Computed values

Formula & Symmetry & Theory & Result \\
\hline
AuTa$_3$O$_8$ & Ibam & DFT (r2SCAN) & unit-cell volume 546.2 Å³; number of atoms in the cell 48 \\
wurtzite HgTe & P63mc & DFT (PBEsol) & cell volume V 142.6 Å³; number of formula units Z 2 \\
DyPdAuSi$_2$ & I$\bar{4}$m2 & DFT (r2SCAN) & unit cell volume (Z = 2) 174.9 Å³ \\
LaIrPtGeSi & P4/nmm & DFT (r2SCAN) & volume of the conventional unit cell 183.8 Å³; number of formula units Z 2 \\
Ti$_3$ON & R3c & DFT (LDA) & cell volume (hexagonal axes, Z = 6) 318.0 Å³ \\
CuGa$_2$AsSe$_2$ & Cmc2$_1$ & r²SCAN+D3(BJ)-ATM & volume of the unit cell 532.7 Å³; number of formula units Z 4 \\
ilmenite-type lithium tantalate & - & r²SCAN+D3(BJ) & conventional cell volume (hexagonal axes, Z = 6) 329.6 Å³; volume per atom 10.99 Å³ \\
Bi2Sn5Te6Se2 & P-3m1 & r²SCAN+rVV10 & cell volume V (Z = 1) 470.1 Å³ \\
CuAl$_2$Si$_2$O$_7$F$_2$ & Pnma & r²SCAN+U & unit cell volume 593.0 Å³; number of atoms in the cell 56; volume per atom 10.59 Å³ \\
BTe & C2/m & HSE06+D3 & volume of the unit cell 473.0 Å³; number of formula units Z 12; volume per atom 19.71 Å³ \\
Sc8Ge2N2Se3S & C2/m & DFT (r2SCAN) & volume of the unit cell 576.3 Å³; number of formula units Z 2 \\
Li$_2$BaCaAs$_2$ & P$\bar{3}$m1 & vdW-DF3-opt2 & volume of the conventional unit cell 138.7 Å³; number of formula units Z 1 \\
PtRuP$_8$F$_{24}$ & P$\bar{4}$2m & HSE06+D3 & cell volume V (Z = 1) 571.2 Å³ \\
cubic nickel diarsenide & - & DFT (PBE) & unit cell volume (Z = 4) 196.7 Å³; volume per atom 16.39 Å³ \\
SrAuScTe$_3$ & Pnma & r²SCAN+rVV10 & unit cell volume 686.9 Å³; number of atoms in the cell 24; volume per atom 28.62 Å³ \\
theta-aluminum oxide & C2/m & PET-OMat-S (machine-learned potential) & unit-cell volume (20 atoms) 193.0 Å³; volume per atom 9.648 Å³ \\
Zr$_3$CoAl$_5$ & P$\bar{3}$m1 & DFT (r2SCAN) & volume of the conventional unit cell (18 atoms) 305.6 Å³ \\
Co2HfSnO6 & R3 & r²SCAN+U+rVV10 & unit cell volume (hexagonal axes, 30 atoms) 339.6 Å³ \\
VSi$_7$C$_8$ & P3m1 & PET-OMat-S (machine-learned potential) & cell volume V (Z = 1) 170.0 Å³ \\
ScInAl2N4 & Imma & DFT (PBEsol) & volume of the conventional unit cell 322.8 Å³; number of formula units Z 4 \\
mercury(II) fluoride & Fm$\bar{3}$m & PET-OMAD-S (machine-learned potential) & unit-cell volume 169.5 Å³; number of atoms in the cell 12 \\
Nd$_4$Co$_3$Ge$_8$ & Pmm2 & DFT (PBE) & cell volume V 295.5 Å³; number of formula units Z 1; volume per atom 19.70 Å³ \\
NiCo$_3$O$_6$ & R3 & r²SCAN+U & unit cell volume (hexagonal axes) 260.4 Å³; number of formula units Z 3 \\
γ-potassium nitrate & - & DFT (r2SCAN) & conventional cell volume (hexagonal axes, 15 atoms) 224.8 Å³; volume per atom 14.99 Å³ \\